Calculated properties

With r²SCAN+rVV10, we obtain for PdNb₂Se₂S₄ [C2/m] a layer height h from lowest to highest nucleus of 3.64 angstrom, an interlayer distance in the bulk crystal of 5.96 angstrom and a shortest interlayer contact distance d_min of 3.41 angstrom. With r2SCAN meta-GGA, we obtain for B₂₈C₃ [P1] a bulk modulus K of 234 GPa. With r2SCAN meta-GGA, we obtain for Cu₂Y₂La [P4/mbm] a Cu 3d PDOS per atom integrated over occupied states of 9.7 and a normalized first moment of the occupied Cu 3d projected density of states about EF of -3.21 eV. Calculations on Cr₃O₈ [Pnnm] with r²SCAN+U shifted to the HSE06 gap yield a theoretical absorption onset energy minus bandgap of 0.04 eV, a direct absorption onset at α = 10 μm⁻¹ of 2.14 eV, an absorption coefficient at 589 nm from direct transitions of 5.7 per μm and an ideal PCE at 0.5 μm absorber thickness (direct transitions only) of 29.8 %.